Computed values

r²SCAN run on orthorhombic InCu3Ba2 (Fmmm) finished: crystal density = 5.77 g/cm³
GGA-PBEsol run on Cu2HgZrSe2Te2 (Fmm2) finished: minimum optical phonon frequency ω_min at the Γ point (imaginary modes negative) = 20.86 cm^-1
r²SCAN run on Ba2SrGe6 (Immm) finished: density of states at the Fermi level = 0.29 per eV per atom
r2SCAN+rVV10 with HSE06 band edges run on tetragonal Ba2ZrO4(001) on a hexagonal beryllium oxide (10-10) substrate finished: VBM of Ba2ZrO4 relative to BeO = 0.563 eV, CBM of Ba2ZrO4 relative to BeO = -4.42 eV
MACE-MPA-0 (machine-learned potential) run on rhombohedral NiFe3 (R-3m) finished: modulus of rigidity (Hill average) = 74.72 GPa, E_Hill = 197.6 GPa, single-crystal elastic constant C11 = 319.8 GPa, single-crystal elastic constant C12 = 136.2 GPa, single-crystal elastic constant C13 = 103.3 GPa, single-crystal elastic constant C33 = 345.1 GPa
BEEF-vdW run on orthorhombic Nb2ZrCaB8 (Immm) finished: calculated VBM–CBM gap = 0.00 eV
r²SCAN run on tetragonal InY6La (P4/mmm) finished: electron occupation of the 5d subshell per lanthanum atom = 2.7, occupied La 5d band center relative to the Fermi level = -0.95 eV, electron occupation of the 4f subshell per lanthanum atom = 0.1, occupied La 4f band center relative to the Fermi level = -0.55 eV, electron occupation of the 4d subshell per yttrium atom = 2.0, occupied Y 4d band center relative to the Fermi level = -1.01 eV
r2SCAN+rVV10 run on In4SnBi4 (I4/m) finished: imaginary part of the interband dielectric function at 3 eV = 12, imaginary part of the interband dielectric function at 5 eV = 2.7
r²SCAN run on rhombohedral ZnPt2Y4 (R-3m) finished: density of states at the Fermi level = 0.54 per eV per atom
r²SCAN run on (101) tetragonal YB2C2 surface (I4/mcm), thickness t = 6.4 Å finished: E_surf = 1.81 J/m²
r²SCAN run on orthorhombic HfInCuS3 (Cmcm) finished: average Bader volume of Cu = 12.3 Å³, average Bader volume of In = 26.1 Å³, average Bader volume of Hf = 12.2 Å³, average Bader volume of S = 25.1 Å³
r²SCAN run on tetragonal Cu2CeSi2 (I4/mmm) finished: net magnetic moment μ = 0.00 μB per atom
r2SCAN+rVV10 run on monoclinic PdCoTe4 (C2/m) finished: calculated VBM–CBM gap = 0.00 eV
PET-OMAD-S+D3(BJ) (machine-learned potential) run on 3R-WS2 (R3m), +2.4% uniaxial strain along [1-100] finished: elastic strain energy = 6.671 meV atom⁻¹, uniaxial stress (tension positive) = 5.535 GPa
r²SCAN run on orthorhombic InZnCa3 (Cmcm) finished: elastic modulus c11 = 63.7 GPa, elastic modulus c12 = 22.2 GPa, elastic modulus c13 = 6.8 GPa, elastic modulus c22 = 40.0 GPa, elastic modulus c23 = 21.1 GPa, elastic modulus c33 = 61.1 GPa
r²SCAN run on tetragonal Tl3Ho5 (I4/mcm) finished: density of states at the Fermi level = 0.48 per eV per atom
r2SCAN+rVV10 run on Tl2ScP2S7 (C2) finished: normalized first moment of the occupied S 3p projected density of states about the VBM = -2.36 eV
r2SCAN+SOC run on monoclinic Zr6K2O13 (C2/m) finished: r2SCAN Eg w/ SOC = 5.01 eV
r2SCAN+rVV10 run on triclinic VCuAg2O4 (P1) finished: heat of formation = -1.32 eV per atom
PBEsol+SOC run on rhombohedral GdOH (R-3m), -1.5% (0001) biaxial strain finished: directional harmonic mean hole mass ⟨1/mh*⟩⁻¹ = 0.812 m0, maximum atom-resolved spin moment = 6.733 Bohr magnetons, largest orbital moment magnitude on any atom = 0.018 Bohr magnetons
r²SCAN run on CaAl2Ge2O8 (P-3) finished: shear modulus of elasticity = 42.1 GPa, Young's modulus = 111 GPa, Poisson's coefficient ν = 0.32, crystal density = 3.43 g/cm³, hydrostatic bulk modulus = 99.5 GPa, universal anisotropic index = 0.46
r2SCAN+U run on CdRhPuO6 (P-31c) finished: main component Vzz of the EFG tensor at Cd = -3.03 ×10²¹ V/m², asymmetry parameter of the electric field gradient at Cd = 0.00, main component Vzz of the EFG tensor at Rh = -3.56 ×10²¹ V/m², asymmetry parameter of the electric field gradient at Rh = 0.00, main component Vzz of the EFG tensor at O = -7.71 ×10²¹ V/m², asymmetry parameter of the electric field gradient at O = 0.58
r²SCAN run on tetragonal TiIr2Ge (I4/mmm) finished: Ir 5d partial density of states at the Fermi level per eV per Ir atom = 0.11, Ti 3d partial density of states at the Fermi level per eV per Ti atom = 0.23, Ge 4s partial density of states at the Fermi level per eV per Ge atom = 0.010, Ge 4p partial density of states at the Fermi level per eV per Ge atom = 0.077
r2SCAN+rVV10 run on orthorhombic Cu4Sc3Si4 (Immm) finished: heat of formation = -0.66 eV per atom
HSE06 run on (010) triclinic Tl3SbS4 surface (P-1), outermost layer Tl, subsurface S, from the bulk band edges finished: E_vac − E_VBM = 5.12 eV
r2SCAN+rVV10 run on film of rhombohedral NaInS2(10-14) on ilmenite-type calcium stannate (10-14) finished: work of separation (WoS) = 0.95 J/m², minimum atom–atom distance between film and substrate = 2.16 angstrom, interfacial dipole shift = -0.05 eV
r2SCAN+U run on monoclinic MoFeO4 (P2_1/c) finished: m*_DOS (electrons) = 12 m0, effective density of states for electrons at T = 300 K = 1e+21 per cm³, CB1–CB2 separation within the CBM spin channel = 0.00 eV, effective mass of a hole (m*h) = 28 m0, effective hole mass for density of states calculations = 14 m0, effective DOS Nv (T = 300 K) = 1.3e+21 per cm³
r2SCAN with HSE06 band edges run on monoclinic HfMg2O4 (C2/m), substitutional niobium on the hafnium site (Nb_{Hf}) finished: no. of unpaired electrons for defect charge +1 = 0.00, no. of unpaired electrons for defect charge 0 = 1, no. of unpaired electrons for defect charge -1 = 2
r2SCAN+U+rVV10 run on monoclinic VAlCl6 (C2/c) finished: average spin moment ms per V site including the moments it induces = 2 Bohr magnetons
r2SCAN+rVV10 run on monoclinic HfPbO4 (P2/c), partner: Ag(001) finished: interfacial adhesion work W_adh with Ag(001) at the r²SCAN+rVV10 level = 1.70 J/m², wetting ratio Wad/2γ with Ag(001) (r²SCAN+rVV10) = 0.66, Ag(001) interface energy σ_int from r2SCAN+rVV10 = 0.81 J/m²
r2SCAN+U+rVV10 run on RbNiCrCl6 (P312) finished: site-resolved magnetic moment (Ni) = -1.67 Bohr magnetons, site-resolved magnetic moment (Cr) = 2.74 Bohr magnetons, site-resolved magnetic moment (Cl) = -0.06 Bohr magnetons
r²SCAN run on Hf6MnGe2 (P-62m) finished: magnitude of e²qQ/h at the Ge site = 12.7 MHz, Ge NQR frequency ν_NQR (highest line) = 2.12 MHz